Calculated properties

| Compound | Symmetry | Theory | Remark | Result |
|---|---|---|---|---|
| PdNi2Ga | P4/mmm, #123 | rMS-RPBEl | - | unit-cell volume 49.44 Å³; number of formula units Z 1 |
| SiGe | Imm2, #44 | PET-OMAD-S (machine-learned potential) | - | unit-cell volume (20 atoms) 424.4 Å³ |
| 3R-CuAlO2 | - | rev-vdW-DF2 | - | unit-cell volume (hexagonal axes) 121.0 Å³; number of atoms in the cell 12 |
| BaCuO4 | P-1, #2 | r2SCAN meta-GGA | - | unit-cell volume (Z = 2) 171.6 Å³; volume per atom 14.30 Å³ |
| ScInN2 | C2/m, #12 | PET-OMat-S (machine-learned potential) | - | unit-cell volume 196.7 Å³; number of formula units Z 4 |
| CoSi | Pnma, #62 | SevenNet-l3i5 (machine-learned potential) | - | unit-cell volume 92.82 Å³; number of formula units Z 4; volume per atom 11.60 Å³ |
| ZnPO3 | R3, #146 | SevenNet-0+D3(BJ) (machine-learned potential) | - | unit-cell volume (hexagonal axes) 434.8 Å³; number of formula units Z 6; volume per atom 14.49 Å³ |
| BaAl2ZrO6 | P4/mmm | AM05 | - | unit-cell volume 104.1 Å³; number of formula units Z 1 |
| Sr4S2BrCl3 | Cm, #8 | optB88-vdW | - | unit-cell volume 596.1 Å³; number of formula units Z 2 |
| CuRh2Al | Fm-3m, #225 | HSE06 hybrid DFT | - | unit-cell volume (16 atoms) 207.0 Å³ |
| zinc-blende GaN | F-43m | HSE06 hybrid DFT | - | unit-cell volume 90.96 Å³; number of formula units Z 4 |
| In3Ga2Sb5 | Cmc21 | r2SCAN+rVV10 | - | unit-cell volume 1280 Å³; number of formula units Z 4; volume per atom 31.99 Å³ |
| Cs2Na2SeTe | P4mm | DFT-LDA | - | unit-cell volume 203.2 Å³; number of formula units Z 1 |
| In2Te4S | C2/m, #12 | HSE06+D3 | - | unit-cell volume 458.7 Å³; number of atoms in the cell 14 |
| NbFeBC | P4/nmm, #129 | GAM | doubtful | unit-cell volume 77.55 Å³; number of atoms in the cell 8 |
| MgIO4(IO3) | C2 | r2SCAN meta-GGA | - | unit-cell volume 555.6 Å³; number of atoms in the cell 40 |